full-Heusler GaRu2Ti
functional: SevenNet-l3i5 (machine-learned potential)
unit cell volume: 228.5 Å³
number of formula units Z: 4

Nb4N5 (I4/m, No. 87)
functional: r2SCAN
unit cell volume (Z = 2): 202.6 Å³
volume per atom: 11.25 Å³

TaGaCoS5 (P3m1, No. 156)
functional: r²SCAN+rVV10
unit cell volume (8 atoms): 141.5 Å³
volume per atom: 17.69 Å³

Cu12SnSi5O18 (P1)
functional: B3LYP
unit cell volume: 1001 Å³
number of formula units Z: 2

AlInCu2Se2S2 (P1, No. 1)
functional: r²SCAN+rVV10
unit cell volume (8 atoms): 168.4 Å³
volume per atom: 21.05 Å³

ScBiSr2O6 (P21/c, No. 14)
functional: r2SCAN
unit cell volume: 276.4 Å³
number of atoms in the cell: 20

Cs2TeSe2 (Cmc21, No. 36)
functional: r²SCAN+rVV10
unit cell volume (20 atoms): 769.4 Å³
volume per atom: 38.47 Å³

LiRbB2Cl8 (R-3, No. 148)
functional: r2SCAN
unit cell volume (hexagonal axes, 36 atoms): 833.4 Å³

Ga4Fe2WMoGe4 (I-42m, No. 121)
functional: MACE-MPA-0 (machine-learned potential)
unit cell volume: 374.9 Å³
number of formula units Z: 2

BeKCs3Se3 (P31c, No. 159)
functional: r²SCAN+rVV10
unit cell volume (16 atoms): 573.3 Å³

cubic CaTiO3 (Pm-3m)
functional: LDA
unit cell volume (Z = 1): 55.20 Å³

VBaSe4 (P1, No. 1)
functional: r2SCAN
unit cell volume (18 atoms): 469.6 Å³
volume per atom: 26.09 Å³

WNb2 (I4/mmm, No. 139)
functional: PET-OMAD-S (machine-learned potential)
unit cell volume: 101.4 Å³
number of formula units Z: 2

K2SnH6 (P-3m1)
functional: LDA
unit cell volume: 116.3 Å³
number of formula units Z: 1

Sc8C2O (C2/m, No. 12)
functional: SevenNet-0 (machine-learned potential)
unit cell volume: 394.7 Å³
number of formula units Z: 2

VTi3Si2Ge2 (Pmmm, No. 47)
functional: r2SCAN
unit cell volume: 118.7 Å³
number of atoms in the cell: 8

sodium silanide (P63mc, No. 186)
functional: r2SCAN
unit cell volume: 177.6 Å³
number of formula units Z: 2
volume per atom: 17.76 Å³

Ru2LaRbO6 (P4/mmm, No. 123)
functional: MACE-MPA-0 (machine-learned potential)
unit cell volume: 129.0 Å³
number of formula units Z: 1

TlCsGeTe3 (P-1, No. 2)
functional: r²SCAN+rVV10
unit cell volume: 465.4 Å³
number of formula units Z: 2

Sb6Se6Te2S (Cm, No. 8)
functional: r²SCAN+D3(BJ)
unit cell volume (30 atoms): 844.1 Å³
volume per atom: 28.14 Å³

cubic potassium magnesium chloride
functional: r2SCAN
unit cell volume: 122.5 Å³
number of atoms in the cell: 5
volume per atom: 24.51 Å³

Mn2O3F (Imma, No. 74)
functional: r²SCAN+U
unit cell volume: 239.8 Å³
number of formula units Z: 4
volume per atom: 9.990 Å³

V4O3F9 (P1)
functional: r²SCAN+U
unit cell volume: 201.3 Å³
number of formula units Z: 1

silica (R-3, No. 148)
functional: r2SCAN
unit cell volume (hexagonal axes, 54 atoms): 964.4 Å³

Co2CaP2 (I4/mmm, No. 139)
functional: PET-OMat-S (machine-learned potential)
unit cell volume: 141.8 Å³
number of formula units Z: 2

Al2Se3 (I41md)
functional: PET-MAD-S 1.6 (machine-learned potential)
unit cell volume (20 atoms): 557.2 Å³

Ir2Rh3Pt2 (P-1)
functional: r2SCAN
unit cell volume (7 atoms): 100.0 Å³
volume per atom: 14.29 Å³

VPO4 (P3121)
functional: r²SCAN+U
unit cell volume: 248.8 Å³
number of formula units Z: 3

V4CaCs2O12 (P4/mmm, No. 123)
functional: PBE+U
unit cell volume: 348.3 Å³
number of formula units Z: 1

nickel gallium sulfide (P-3m1, No. 164)
functional: r²SCAN+rVV10
unit cell volume: 135.9 Å³
number of formula units Z: 1
volume per atom: 19.41 Å³

SnTi2PbSrO8 (Cm, No. 8)
functional: MACE-MPA-0 (machine-learned potential)
unit cell volume: 378.8 Å³
number of formula units Z: 2

LaMgAuAg (R3m)
functional: r2SCAN
unit cell volume (hexagonal axes, 12 atoms): 284.0 Å³
volume per atom: 23.67 Å³